[r²SCAN] zinc blende BP (No. 216): volume of the conventional unit cell = 93.36 Å³, number of atoms in the cell = 8
[HSE06+D3] BiRhO3 (No. 148): cell volume V (hexagonal axes) = 419.7 Å³, number of atoms in the cell = 30
[r²SCAN+D3(BJ)] TeSe2 (R-3m): cell volume V (hexagonal axes) = 251.1 Å³, number of atoms in the cell = 9
[optB86b-vdW] SnPb5C4Ge2 (P3m1): unit-cell volume = 267.0 Å³, number of atoms in the cell = 12
[r²SCAN] BeCd2S3 (No. 156): unit cell volume (Z = 2) = 258.6 Å³, volume per atom = 21.55 Å³
[PBEsol] IrCu5Al6 (No. 47): unit cell volume = 155.5 Å³, number of formula units Z = 1
[MACE-MPA-0 (machine-learned potential)] ZrS2 (No. 122): unit cell volume (12 atoms) = 369.4 Å³
[MACE-MPA-0 (machine-learned potential)] RbCoGaF6 (No. 162): unit-cell volume = 317.7 Å³, number of atoms in the cell = 18
[MS2] Nb: cell volume V = 35.60 Å³, number of atoms in the cell = 2, volume per atom = 17.80 Å³
[r²SCAN] BaPdSi (P213): unit cell volume = 301.0 Å³, number of formula units Z = 4
[r²SCAN] Hf6Co7Ga16 (No. 225): unit-cell volume (116 atoms) = 1694 Å³, volume per atom = 14.60 Å³
[r²SCAN+rVV10] Cs2Se3 (No. 36): unit cell volume = 740.6 Å³, number of formula units Z = 4
[SCAN] CuZr2Sb3 (No. 115): conventional cell volume (6 atoms) = 130.1 Å³
[PET-MAD-S 1.6 (machine-learned potential)] Zn2SnPbW2O12 (No. 147): unit cell volume (18 atoms) = 206.5 Å³
[r²SCAN+SOC] In3S2 (No. 12): unit cell volume (Z = 2) = 248.0 Å³, volume per atom = 24.80 Å³
[HSE06+D3] TiP2O6F2 (No. 147): cell volume = 143.7 Å³, number of atoms in the cell = 11
[PBEsol] Zn2ScAl3O8 (No. 166): cell volume V (hexagonal axes, Z = 3) = 422.0 Å³
[r²SCAN+rVV10] BaPtGa (P213): conventional cell volume (Z = 4) = 319.0 Å³
[rVV10] CoSb2O3Br2 (P-1) (remark: not the ground state): cell volume = 336.6 Å³, number of atoms in the cell = 16, volume per atom = 21.04 Å³
[PET-OMat-S (machine-learned potential)] CdNiTe2 (No. 166): conventional cell volume (hexagonal axes, Z = 3) = 280.2 Å³, volume per atom = 23.35 Å³
[r²SCAN+D3(BJ)] InGaSeTe (No. 160): unit-cell volume (hexagonal axes) = 357.2 Å³, number of atoms in the cell = 12
[MACE-MPA-0 (machine-learned potential)] ZrTaMo3 (No. 42): unit cell volume = 347.0 Å³, number of formula units Z = 4, volume per atom = 17.35 Å³
[r²SCAN] BeAl2S4 (No. 121): unit cell volume (14 atoms) = 269.1 Å³, volume per atom = 19.22 Å³
[LDA] chalcopyrite AgInS2 (No. 122): unit cell volume (Z = 4) = 373.9 Å³